DFT (r2SCAN) run on SrYRh₆B₄ in Pmmm finished: bulk modulus B = 207 GPa
DFT (r2SCAN) run on Fe₂Ni₆Pt in C2/m finished: NN Ni–Ni separation = 2.43 Å, NN Fe–Ni separation = 2.44 Å, NN Ni–Pt separation = 2.55 Å
r2SCAN+U run on CrPO4 in P-1 finished: average electron effective mass = 7.70 m0
DFT (r2SCAN) run on alpha-gadolinium molybdate, T = 300 K finished: phonon frequency below which 50% of the heat is carried = 62 cm^-1, phonon frequency below which 90% of the heat is carried = 444 cm^-1
r2SCAN+rVV10 run on a-ZrO₂–SiO₂–Y₂O₃ (50 mol% ZrO₂, 33.7 mol% SiO₂, 16.3 mol% Y₂O₃) (remark: a learned potential made the glass) finished: specific heat capacity in the harmonic approximation at 100 K = 0.197 J g⁻¹ K⁻¹, specific heat capacity in the harmonic approximation at 150 K = 0.305 J g⁻¹ K⁻¹, specific heat capacity in the harmonic approximation at 200 K = 0.389 J g⁻¹ K⁻¹, specific heat capacity in the harmonic approximation at 250 K = 0.453 J g⁻¹ K⁻¹, specific heat capacity in the harmonic approximation at 300 K = 0.501 J g⁻¹ K⁻¹, specific heat capacity in the harmonic approximation at 400 K = 0.566 J g⁻¹ K⁻¹
SevenNet-l3i5 (machine-learned potential) run on Sr₄ZnCuO₆ in C2/m finished: lowest q = 0 optical phonon frequency ν_opt (minus sign if imaginary) = 100.2 cm^-1
hybrid DFT (HSE06) run on Mg₄Pd₅Cu in P4/mmm finished: electronic density of states near the Fermi level (within about 0.2 eV) = 0.228 states/eV per atom
r2SCAN+rVV10 run on TlCeAlS4 in P21/m finished: average electron effective mass = 34.00 m0
r2SCAN+rVV10 run on MgRuCl₆ in P3̄1m finished: effective mass of holes in the a–b plane = 16 m0, hole effective mass along c = 3.0 m0
HSE06 + spin-orbit coupling run on AgCN₄H₄ in P1̄, negative charge carriers (e⁻) finished: S (600 K, doping 1e+18 cm⁻³) = -707 μV/K, S (600 K, doping 1e+19 cm⁻³) = -510 μV/K, S (600 K, doping 1e+20 cm⁻³) = -315 μV/K, S (600 K, doping 1e+21 cm⁻³) = -143 μV/K
r2SCAN+rVV10, from the optical spectrum run on In₃Se₂S₂ in R3̄m finished: plasma frequency of the Drude term = 3.39 eV
r2SCAN+U+rVV10 run on LiCuO₂ in I4₁/amd finished: theoretical density = 4.75 g/cc, E_compound − E_competing phases = 34 meV atom⁻¹
hybrid DFT (HSE06) run on magnesium monoxide, Hᵢ-Na_Mg finished: E(0/−2) - E_VBM = 5.40 eV, E_CBM - E(0/−2) = 1.14 eV
DFT (r2SCAN) run on PdAgZn₂ in P4/mmm finished: average volume per atom = 14.8 Å^3/atom
r2SCAN + spin-orbit coupling run on CsTl₂Sc₃F₁₂ in R3̄m finished: r2SCAN band gap with spin-orbit coupling = 5.46 eV
r2SCAN+rVV10 and r2SCAN run on BaSrCa₂S₄ in Imma finished: Fröhlich coupling constant α for electrons = 1.68, binding energy of the electron polaron = 65 meV, electron polaron effective mass = 0.60 m0, Fröhlich electron-phonon coupling parameter for holes = 2.25, E_bind of the hole polaron = 87 meV, effective mass of the hole polaron = 1.2 m0